At the DFT-r2SCAN level, the bismuth tin oxide Bi2SnO6 in P-1, no. 2 shows a magnetic moment per formula unit of 0.00 μB.